{"formula": "AuNi2In2", "sg": "I4mm", "xc": "HSE06", "remark": "doubtful: it relaxed to a cell whose proportions differ from the given one's by over 8%", "calculated VBM–CBM gap [eV]": 0.00}